Computed values

As5CaLa4 (Immm, orthorhombic) by r2SCAN+rVV10 → stiffness coefficient c44 20.0 GPa, stiffness coefficient c55 54.2 GPa, stiffness coefficient c66 21.3 GPa